[r²SCAN+U+rVV10] K₅CrCl₈ [Cmmm]: nearest neighbours (Cr–Cl) = 2.37 Å, nearest neighbours (K–Cl) = 3.04 Å
[r²SCAN+rVV10] Rb₂ErInBr₆ [P2₁/c]: nearest neighbours (Er–Br) = 2.75 Å, nearest neighbours (In–Br) = 3.17 Å, nearest neighbours (Rb–Br) = 3.39 Å
[r²SCAN+U] GaCrGeO₆ [P4₂nm]: nearest neighbours (Cr–O) = 1.86 Å, nearest neighbours (Ge–O) = 1.88 Å, nearest neighbours (Ga–O) = 1.95 Å
[DFT (r2SCAN)] TaNbFe2 [Fm-3m]: nearest neighbours (Nb–Fe) = 2.66 Å, nearest neighbours (Ta–Fe) = 2.66 Å
[DFT (r2SCAN)] PaNpN2Se [I4mm]: nearest neighbours (Pa–N) = 2.20 Å, nearest neighbours (Np–N) = 2.34 Å, nearest neighbours (Pa–Se) = 3.35 Å
[DFT (r2SCAN)] Sr₂TbPaO₆ [P2₁/c]: nearest neighbours (Pa–O) = 2.18 Å, nearest neighbours (Tb–O) = 2.28 Å, nearest neighbours (Sr–O) = 2.50 Å
[DFT (r2SCAN)] Ag₃Zn₃Ga [P1̄]: nearest neighbours (Zn–Ga) = 2.51 Å, nearest neighbours (Zn–Zn) = 2.52 Å, nearest neighbours (Ag–Zn) = 2.65 Å
[DFT (r2SCAN)] Sr3Bi9Ta7SiO36 [P1]: nearest neighbours (Si–O) = 1.71 Å, nearest neighbours (Ta–O) = 1.83 Å, nearest neighbours (Bi–O) = 2.14 Å, nearest neighbours (Sr–O) = 2.52 Å
[r²SCAN+U+rVV10] KNaCo₂Cl₆ [C2/c]: nearest neighbours (Co–Cl) = 2.23 Å, nearest neighbours (Na–Cl) = 2.71 Å, nearest neighbours (K–Cl) = 3.03 Å
[DFT (r2SCAN)] HfCo [Cmcm]: nearest neighbours (Hf–Co) = 2.56 Å
[DFT (r2SCAN)] Ti4GeC2Se [P-6m2]: nearest neighbours (Ti–C) = 2.14 Å, nearest neighbours (Ti–Se) = 2.60 Å, nearest neighbours (Ti–Ge) = 2.75 Å
[r²SCAN+U] NiZr₄(PO₄)₆ [Pc]: nearest neighbours (P–O) = 1.51 Å, nearest neighbours (Ni–O) = 1.97 Å, nearest neighbours (Zr–O) = 1.99 Å
[r²SCAN+rVV10] HfZrSeS5 [Pm]: nearest neighbours (S–S) = 2.08 Å, nearest neighbours (Se–S) = 2.22 Å, nearest neighbours (Hf–S) = 2.58 Å, nearest neighbours (Zr–S) = 2.60 Å
[DFT (r2SCAN)] Ba₂Cd(BO₃)₂ [C2/m]: nearest neighbours (B–O) = 1.38 Å, nearest neighbours (Cd–O) = 2.27 Å, nearest neighbours (Ba–O) = 2.76 Å
[DFT (r2SCAN)] K₂Dy₄Cu₄S₉ [C2/m]: nearest neighbours (Cu–S) = 2.33 Å, nearest neighbours (Dy–S) = 2.67 Å, nearest neighbours (K–S) = 3.14 Å
[r²SCAN+rVV10] C₁₄H₆Cl₂CuN₂O₈ [P1̄]: nearest neighbours (C–H) = 1.08 Å, nearest neighbours (O–N) = 1.22 Å, nearest neighbours (C–O) = 1.25 Å, nearest neighbours (C–C) = 1.38 Å, nearest neighbours (C–Cl) = 1.72 Å, nearest neighbours (Cu–O) = 1.94 Å
[r²SCAN+U] AlCrF₆ [R3̄]: nearest neighbours (Al–F) = 1.81 Å, nearest neighbours (Cr–F) = 1.91 Å
[DFT (r2SCAN)] Ta₇(P₂O₇)₈ [P1̄]: nearest neighbours (P–O) = 1.44 Å, nearest neighbours (Ta–O) = 1.93 Å
[DFT (r2SCAN)] PdCuAuAl [F4̄3m]: nearest neighbours (Cu–Au) = 2.65 Å, nearest neighbours (Pd–Al) = 2.65 Å, nearest neighbours (Pd–Cu) = 2.65 Å
[DFT (r2SCAN)] Ag(AsF6)F [Imma]: nearest neighbours (As–F) = 1.71 Å, nearest neighbours (Ag–F) = 2.01 Å
[DFT (r2SCAN)] La2Pd5Zn [I4mm]: nearest neighbours (Pd–Zn) = 2.49 Å, nearest neighbours (La–Pd) = 3.00 Å
[r²SCAN+rVV10] CaICl [Pnma]: nearest neighbours (Ca–Cl) = 2.73 Å, nearest neighbours (Ca–I) = 3.12 Å
[r²SCAN+rVV10] RbPbGaSe₃ [Cmcm]: nearest neighbours (Ga–Se) = 2.36 Å, nearest neighbours (Pb–Se) = 3.03 Å, nearest neighbours (Rb–Se) = 3.47 Å
[DFT (r2SCAN)] CaAg₃Ge₂ [Immm]: nearest neighbours (Ge–Ge) = 2.44 Å, nearest neighbours (Ag–Ge) = 2.61 Å, nearest neighbours (Ca–Ag) = 3.04 Å
[r²SCAN+rVV10] C24H34CoN2O10 [P-1]: nearest neighbours (H–O) = 0.98 Å, nearest neighbours (H–C) = 1.08 Å, nearest neighbours (C–O) = 1.22 Å, nearest neighbours (N–C) = 1.34 Å, nearest neighbours (C–C) = 1.38 Å, nearest neighbours (Co–O) = 2.10 Å
[DFT (r2SCAN)] Gd₃AlCrS₇ [P1]: nearest neighbours (Al–S) = 2.23 Å, nearest neighbours (Cr–S) = 2.43 Å, nearest neighbours (Gd–S) = 2.77 Å
[DFT (r2SCAN)] Ac6TeO12 [R-3]: nearest neighbours (Te–O) = 1.97 Å, nearest neighbours (Ac–O) = 2.43 Å
[r²SCAN+U] Ba5Ti4MoO15 [Cmmm]: nearest neighbours (Ti–O) = 1.97 Å, nearest neighbours (Mo–O) = 2.00 Å, nearest neighbours (Ba–O) = 2.79 Å
[r²SCAN+rVV10] BaSb2 [P21/m]: nearest neighbours (Sb–Sb) = 2.90 Å, nearest neighbours (Ba–Sb) = 3.53 Å
[r²SCAN+rVV10] C₁₈H₁₀Br₂N₂O₂S [C2/c]: nearest neighbours (C–H) = 1.08 Å, nearest neighbours (C–N) = 1.31 Å, nearest neighbours (C–C) = 1.37 Å, nearest neighbours (O–S) = 1.44 Å, nearest neighbours (C–Br) = 1.90 Å
[r²SCAN+rVV10] TlSbCl₄ [P2₁/c]: nearest neighbours (Sb–Cl) = 2.40 Å, nearest neighbours (Tl–Cl) = 3.16 Å
[DFT (r2SCAN)] K₄CdNp₃O₁₂ [Im3̄m]: nearest neighbours (Np–O) = 1.94 Å, nearest neighbours (Cd–O) = 2.31 Å, nearest neighbours (K–O) = 3.01 Å